Simulation summary

According to r2SCAN, Sr2HgO2Cl2 in C2/m (+1% biaxial strain in the (001) plane, other dimensions held) (remark: doubtful: two programs disagree under PBEsol) has a shortest Hg–neighbor distance in the first coordination shell of 1.992 Å and a largest Hg–ligand distance in the first coordination shell of 1.992 Å.